DFT results

According to r2SCAN+D4, LuBiTe3 in R3m has a magnetic moment of 0.00 μB/formula unit. At the r2SCAN level, vanadium digermanide (VGe2) in P6_222 shows a magnetic moment of 0.41 μB/formula unit. At the HSEsol level, Be2BPS6 in C2 shows a magnetic moment of 0.00 μB/formula unit. At the r2SCAN level, TaRh5Ga4 in R-3m (remark: the magnetic order is undecided) shows a magnetic moment of 0.67 μB/formula unit. At the r2SCAN level, Si5C4 in P-4m2 shows a magnetic moment of 0.00 μB/formula unit. At the r2SCAN+rVV10 level, Fe2WCSn in P4/mmm (remark: another spin order may be lower) shows a magnetic moment of 3.95 μB/formula unit. At the r2SCAN level, Al2SnO5 in C2/c shows a magnetic moment of 0.00 μB/formula unit. At the r2SCAN+rVV10 level, Ca2ZnBi2 in Cmc2_1 shows a magnetic moment of 0.00 μB/formula unit.